Computed values

Ba1 Na2 O8 V2 Zn1 in P-3m1, no. 164
functional: DFT (r2SCAN)
total spin moment per formula unit: 0.00 μB

Al1 Li2 in Cmcm, no. 63
functional: DFT (r2SCAN)
total spin moment per formula unit: 0.00 μB

Ba2 Ce1 O6 Pt1 in Fm-3m, no. 225
functional: DFT (r2SCAN)
total spin moment per formula unit: 0.00 μB

chalcopyrite MgSiP2 in I-42d
functional: DFT (LDA)
total spin moment per formula unit: 0.00 μB

Bi1 Fe3 O30 Zn23 in Cm, no. 8
functional: r²SCAN+U
total spin moment per formula unit: 0.00 μB

Cu3 Ga2 O6 V1 in P63/mcm, no. 193
functional: r²SCAN+U
total spin moment per formula unit: 0.00 μB

Al1 Cu2 Eu1 in C2/m, no. 12
functional: DFT (PBEsol)
remark: another spin order may be lower
total spin moment per formula unit: 6.97 μB

Fe1 Ni2 Zn1 in I4/mmm, no. 139
functional: DFT (r2SCAN)
total spin moment per formula unit: 4.13 μB

K2 O1 in C2/m, no. 12
functional: hybrid DFT (HSE06)
total spin moment per formula unit: 0.00 μB

Cl6 Cs2 K1 Mo1 in Fm-3m, no. 225
functional: DD-r²SCANH
remark: other calculations of this phase find no net moment
total spin moment per formula unit: 3.0 μB

H1 Nb2 O3 Ta1 in P4/mmm, no. 123
functional: DFT (r2SCAN)
total spin moment per formula unit: 0.00 μB

Bi2 Sn2 Sr1 in R-3m, no. 166
functional: DFT (r2SCAN)
total spin moment per formula unit: 0.00 μB

Co1 Mn2 Ni5 in Pmmm, no. 47
functional: SCAN
remark: another spin order may be lower
total spin moment per formula unit: 12.14 μB

Fe1 Ga1 Nb1 Ni1 in I-4m2, no. 119
functional: DFT (r2SCAN)
total spin moment per formula unit: 0.00 μB

B2 Be1 in P63/mmc, no. 194
functional: DFT (r2SCAN)
total spin moment per formula unit: 0.00 μB

F6 K1 Ru1 in R-3m, no. 166
functional: DFT (r2SCAN)
total spin moment per formula unit: 0.00 μB

Li3 Mg4 Y1 in P4/mmm, no. 123
functional: DFT (r2SCAN)
total spin moment per formula unit: 0.00 μB

Ni12 Sn3 V1 in P4/mmm, no. 123
functional: DFT (r2SCAN)
total spin moment per formula unit: 0.00 μB

KFeTi3O8 in Cm
functional: PBE+U
total spin moment per formula unit: 0.00 μB

Ge1 S5 Sc7 in Cmcm, no. 63
functional: r²SCAN+rVV10
total spin moment per formula unit: 0.00 μB

Cd3 F2 O4 Si1 in Pnma, no. 62
functional: hybrid DFT (HSE06)
total spin moment per formula unit: 0.00 μB

Ge1 N2 Na2 in Ibam, no. 72
functional: hybrid DFT (HSE06)
total spin moment per formula unit: 0.00 μB

Co4 Ni3 Pt3 in Cmmm, no. 65
functional: DFT (PBEsol)
remark: doubtful: it relaxed to a cell whose proportions differ from the given one's by over 8%; another spin order may be lower
total spin moment per formula unit: 10.13 μB

K8 O48 Ru8 Sr8 Ti5 Zr3 in R3m, no. 160
functional: DFT (r2SCAN)
total spin moment per formula unit: 0.00 μB

Mn1 Nb1 S2 in R3m, no. 160
functional: DFT (r2SCAN)
total spin moment per formula unit: 4.0 μB

Au4 Sn5 in P63/mmc, no. 194
functional: DFT (r2SCAN)
total spin moment per formula unit: 0.00 μB

Al2 Mn1 Ni1 in P4/mmm, no. 123
functional: DFT (r2SCAN)
total spin moment per formula unit: 2.8 μB

Fe3Co2Al in P-3m1
functional: DFT (r2SCAN)
total spin moment per formula unit: 10.7 μB

V2Ni9Al in P4/mmm
functional: DFT (r2SCAN)
total spin moment per formula unit: 0.00 μB

Ba2 Ni3 O2 Sb2 in I4/mmm, no. 139
functional: WC
remark: doubtful; another spin order may be lower
total spin moment per formula unit: 0.71 μB

rutile-type CoF2
functional: r²SCAN+rVV10
total spin moment per formula unit: 0.00 μB

Cd4 Y1 in Imma, no. 74
functional: r²SCAN+rVV10
total spin moment per formula unit: 0.00 μB